First-principles data

According to PBEsol, SnC [P63mc] has a cell volume of 255.0 Å³, a number of formula units Z of 8 and a volume per atom of 15.94 Å³.
According to r2SCAN, Ag₂Zn₂Al₃ [P2₁/c] has a cell volume (14 atoms) of 235.1 Å³.
At the LDA level, HfS2 [P42/nmc] shows a cell volume (6 atoms) of 115.6 Å³.
At the r2SCAN level, Cd5OSe4 [I-4m2] shows a cell volume of 511.5 Å³ and a number of formula units Z of 2.
At the PBEsol level, NaLiZnO₂ [P3m1] shows a cell volume of 53.88 Å³ and a number of formula units Z of 1.
At the PBEsol level, VNiSi [Pnma] shows a cell volume (12 atoms) of 142.3 Å³.
According to r2SCAN, NaLi₃Pa₄O₁₂ [Im3̄] has a cell volume of 544.4 Å³, a number of atoms in the cell of 40 and a volume per atom of 13.61 Å³.
According to PET-OMAD-S (machine-learned potential), LuPtBi [P4/nmm] has a cell volume of 151.0 Å³ and a number of atoms in the cell of 6.